First-principles data

C5H5FBrN (space group P21/m, #11) by HSE06+BSE -> binding energy of the lowest direct exciton 1.077 eV, energy of the lowest bright exciton 2.560 eV